Computed values

Calculations on C30H16N4 in P-1 with r2SCAN+rVV10 yield an electrons per atom (filled shells, C 2p) of 2.8, a band centre from the valence band top (filled shells, C 2p) of -5.21 eV, an electrons per atom (filled shells, H 1s) of 0.7, a band centre from the valence band top (filled shells, H 1s) of -6.09 eV, an electrons per atom (filled shells, N 2p) of 3.5 and a band centre from the valence band top (filled shells, N 2p) of -3.94 eV. Calculations on SrAu4Ge3 in P4/mmm with r²SCAN yield an electrons per atom (filled shells, Au 5d) of 9.7, a band centre from the Fermi level (filled shells, Au 5d) of -4.84 eV, an electrons per atom (filled shells, Ge 4s) of 1.6, a band centre from the Fermi level (filled shells, Ge 4s) of -8.78 eV, an electrons per atom (filled shells, Ge 4p) of 3.1 and a band centre from the Fermi level (filled shells, Ge 4p) of -3.63 eV. Calculations on BiCuIn4Se8 in R3m with r2SCAN+rVV10 yield an electrons per atom (filled shells, Bi 6s) of 2.0, a band centre from the Fermi level (filled shells, Bi 6s) of -9.99 eV, an electrons per atom (filled shells, Bi 6p) of 2.3, an electrons per atom (filled shells, Cu 3d) of 9.8, a band centre from the Fermi level (filled shells, Cu 3d) of -1.46 eV and an electrons per atom (filled shells, In 5s) of 1.0. Calculations on La2RhAu3Zn4 in P-4m2 with r²SCAN yield an electrons per atom (filled shells, La 5d) of 2.3, a band centre from the Fermi level (filled shells, La 5d) of -2.59 eV, an electrons per atom (filled shells, La 4f) of 0.2, a band centre from the Fermi level (filled shells, La 4f) of -1.95 eV, an electrons per atom (filled shells, Rh 4d) of 8.7 and a band centre from the Fermi level (filled shells, Rh 4d) of -2.12 eV.